Computed values

Within DFT-LDA, CsCl-type NiMn is found to have a unit cell volume of 22.76 Å³ and a number of formula units Z of 1.

Within DFT (PBEsol), Pb2 S4 Sn1 Zn1 (space group P4/mmm) is found to have a cell volume V of 186.3 Å³, a number of formula units Z of 1 and a volume per atom of 23.28 Å³.

Zr2Sn3S7Se3 (space group P3m1) was studied in HSE06+D3(BJ), where its conventional cell volume equals 334.7 Å³ and its number of atoms in the cell equals 15.

Within r2SCAN meta-GGA, H2 Na3 O4 Y1 (space group R$\bar{3}$m) is found to have a volume of the conventional unit cell (hexagonal axes) of 337.2 Å³ and a number of formula units Z of 3.

Within r2SCAN meta-GGA, Ni2 Os1 Ta1 (space group Cmcm) is found to have a unit cell volume of 208.2 Å³ and a number of formula units Z of 4.

Co1 Cr1 O6 Te1 (space group P2$_{1}$2$_{1}$2) was studied in r2SCAN+U+rVV10, where its cell volume V equals 221.9 Å³, its number of atoms in the cell equals 18 and its volume per atom equals 12.33 Å³.

Bi2 Co1 Y6 (space group Imm2) was studied in r2SCAN+rVV10, where its unit cell volume equals 1001 Å³, its number of atoms in the cell equals 36 and its volume per atom equals 27.80 Å³.

AlNbO4 (space group P-4m2) was studied in DFT (PBE), where its unit cell volume equals 60.32 Å³ and its number of formula units Z equals 1.